r2SCAN+rVV10 predicts that PtPS [Pbcn, #60] (remark: elastically unstable) has a D_calc of 7.70 g/cm³.